Calculated properties

BaB2P4 in C2
functional: r²SCAN+rVV10
total magnetic moment: 0.00 μB/formula unit

NbRhCo4 in F-43m, cubic
functional: LDA (VWN)
magnetic moment: 5.53 μB/formula unit